First-principles data

At the HSE06 level, Rb2MnBr4 in I4/mmm (remark: not the ground state) shows a net moment per formula unit of 5.00 μB.
According to r²SCAN+rVV10, α-lithium hexahydroaluminate has a total spin moment per formula unit of 0.00 μB.
According to RPBE, rhombohedral TiF3 in R-3c has a total spin moment per formula unit of 1.0 μB.
According to r²SCAN+rVV10, LuBi2InS6 in Pmn21 has a net moment per formula unit of 0.00 μB.